[Boltzmann transport at a constant relaxation time (r2SCAN's bands fitted to HSE06's, with spin-orbit coupling)] ordered PbTe0.5S0.5 in R-3m, temperature: 600, bands: hse06, doping: 20: S (n-type, 10²⁰ cm⁻³, 600 K, constant τ) = -92 μV K⁻¹, conductivity effective mass at an electron concentration of 10²⁰ cm⁻³ and 600 K = 0.16 m₀, n-type Nv*K* at 600 K and a carrier density of 10²⁰ cm⁻³ = 3.3, peak thermoelectric power factor (PF) for electrons at 600 K with a constant relaxation time of 10 fs = 15.1 μW/(cm K²), peak thermoelectric power factor (PF) for electrons along the most favorable axis at 600 K with a constant relaxation time of 10 fs = 15.1 μW/(cm K²), ratio of the maximum n-type power factor along the best axis to the worst-axis power factor at the same carrier concentration and 600 K = 1.0